DFT results

Hf4MnFe3 in P4/mmm, at 4 GPa / PBEsol+DMFT / Sommerfeld coefficient γ 18.520 mJ/(mol K²)
MgSbAsO$_6$ in P-31c, trigonal / r2SCAN / vibrational entropy at 50 K 5.4 J/(mol K) / vibrational entropy at 100 K 25.2 J/(mol K) / vibrational entropy at 200 K 79.2 J/(mol K) / vibrational entropy at 298 K 133.2 J/(mol K) / vibrational entropy at 600 K 261.0 J/(mol K) / vibrational entropy at 1000 K 369.0 J/(mol K)
BaNiC$_2$ in Amm2, orthorhombic / r2SCAN / C$_V$,m at 50 K 19.6 J/(mol K) / C$_V$,m at 100 K 41.2 J/(mol K) / C$_V$,m at 200 K 66.4 J/(mol K) / C$_V$,m at 298 K 78.0 J/(mol K) / C$_V$,m at 600 K 90.8 J/(mol K) / C$_V$,m at 1000 K 95.6 J/(mol K)
Hf2ZrSnN in Cmcm / r2SCAN / energy above hull (E$_{hull}$) 49 meV per atom / atomisation energy per atom 6.34 eV atom⁻¹ / DOS at E$_F$ 0.46 per eV per atom / γ$_{band}$ 5.40 mJ/(mol K²) / density ρ 10.85 g/cm3 / formation energy with SOC -1.050 eV atom⁻¹
SrRuO$_3$ in P6$_3$mc, hexagonal, under 5 GPa / PBEsol+DMFT / Sommerfeld coefficient γ 20.015 mJ/(mol K²) [experiment: SrRuO3 (Pnma) at ambient pressure: Sommerfeld coefficient = 33 mJ/(mol K²)]
HfNiPtPd in Pmmm, orthorhombic / PBEsol+DMFT / Sommerfeld coefficient γ 2.028 mJ/(mol K²)
NiZn$_2$ in Pnma, orthorhombic / r2SCAN, quasi-harmonic to first order, at constant pressure, with the electrons' part, if any / r2SCAN isobaric heat capacity at 300 K 74.1 J/(mol K)
La$_3$SnTe$_2$ in C2/c, monoclinic / r2SCAN+rVV10 / energy above hull (E$_{hull}$) 0.0 meV per atom / atomisation energy per atom 5.13 eV atom⁻¹ / DOS at E$_F$ 0.37 per eV per atom / γ$_{band}$ 5.28 mJ/(mol K²) / density ρ 6.34 g/cm3 / formation energy with SOC -1.604 eV atom⁻¹